## NbZrHfN₃ (space group Imm2)
DFT (PBE) results
conventional cell volume: 139.0 Å³
number of atoms in the cell: 12